{"compound": "Zr2P3O12", "space_group": "R-3c", "method": "DFT (r2SCAN)", "resistivity times mean free path along worst axis [×10⁻¹⁶ Ω m²]": 90.7, "spin polarisation of current [%]": -100}
{"compound": "Sn3La2", "space_group": "P4/mbm", "method": "DFT (r2SCAN)", "resistivity times mean free path along worst axis [×10⁻¹⁶ Ω m²]": 29.3}
{"compound": "YZr2", "space_group": "Cmcm", "method": "DFT (r2SCAN)", "resistivity times mean free path along worst axis [×10⁻¹⁶ Ω m²]": 59.7}
{"compound": "Zr8C3N4", "space_group": "C2/m", "method": "DFT (r2SCAN)", "resistivity times mean free path along worst axis [×10⁻¹⁶ Ω m²]": 27.9}